First-principles data

r2SCAN with HSE06 band edges gives Cl on O's site in AgMoO2(PO4) [P21/c] (site 4e at 0.04 0.16 0.76) a zero phonon line (hole capture at charge 0) of 1.91 eV, a relaxation energy (hole capture at charge 0) of 0.72 eV, a mean phonon energy (hole capture at charge 0) of 82 meV, a classical barrier to nonradiative capture (hole capture at charge 0) of 0.49 eV, an emission peak if radiative (hole capture at charge 0) of 1.19 eV and an emission width at 300 K (hole capture at charge 0) of 0.60 eV.

r2SCAN+rVV10 gives Cs2NaPmCl6 (cesium sodium promethium chloride) [Fm-3m, No. 225] a nearest neighbours (Pm–Cl) of 2.69 Å, a nearest neighbours (Na–Cl) of 2.70 Å and a nearest neighbours (Cs–Cl) of 3.81 Å.

r²SCAN gives Ba3PtIn3Sn2 intermetallic [P-62m, No. 189] a states at the Fermi level of 0.56 per eV per atom.

r2SCAN+rVV10 predicts that the (111) surface of Cs2WS4 (cesium tungsten sulfide) [Pnma, No. 62] has a surface energy of 0.3 J/m2.

r²SCAN predicts that Ca2Nb2O7 (calcium niobium oxide) [P-1, No. 2] (at T = 300 K) has a median free path (heat carriers) of 17 nm, a median speed (heat carriers) of 2.7 km/s and a median lifetime (heat carriers) of 5.3 ps.

PBEsol gives face-centered tetragonal In (uniaxial [001] strain of -1%) a resistivity times mean free path, ρλ (in the basal plane) of 7.048 10⁻¹⁶ Ω m² and a resistivity times mean free path, ρλ (along c) of 6.595 10⁻¹⁶ Ω m².

r²SCAN predicts that Y8ZnIn3 intermetallic [P6_3mc, No. 186] has an electrons per atom (filled shells, In 5p) of 2.6 and a band centre from the Fermi level (filled shells, In 5p) of -1.76 eV.

r2SCAN+rVV10 predicts that K2MoS4 (potassium molybdenum sulfide) [Pnma, No. 62] has a mean Bader charge (K) of 0.85 e, a mean Bader charge (Mo) of 1.61 e and a mean Bader charge (S) of -0.83 e.

r²SCAN gives CsV2O4(IO3)3 [Ima2, No. 46] a formation energy of -1.3 eV/atom.

HSE06 predicts that AlInSe2 (aluminum indium selenide) [Pmmn, No. 59] (superlattice, 2/2 stacking) has a hole mass (harmonic mean over directions) of 0.205 m_e.

r²SCAN predicts that Ba3TiIr2O9 (barium titanium iridium oxide) [P6_3/mmc, No. 194] (remark: without LO-TO splitting) has a highest zone-center phonon frequency of 755 cm-1.

r2SCAN+rVV10 predicts that C6H2N3O7Tl [P2_1/c, No. 14] has a field gradient Vzz (Tl) of -5.82 ×10²¹ V/m² and a field gradient's asymmetry (Tl) of 0.70.

r2SCAN+SOC gives the (101) surface of AuAg2S2 (gold silver sulfide) [I4/mmm, No. 139] (7.2 Å thick) a density of states within about 0.2 eV of the Fermi level of 0.508 states/eV per atom.

r²SCAN gives the (10-10) surface of BaSr2PN [P6_3/mmc, No. 194] a surface ionization energy of 2.3 eV.

r2SCAN+rVV10 gives Mo2SiTeSe5 [P2, No. 3] a calculated band gap of 1.4 eV.

r2SCAN+U predicts that MgMnTeO6 [P-31c, No. 163] (at T = 300 K) has a lattice thermal conductivity within one 100 nm grain (a) of 10 W/(m K), a lattice thermal conductivity within one 100 nm grain (b) of 10 W/(m K) and a lattice thermal conductivity within one 100 nm grain (c) of 4.2 W/(m K).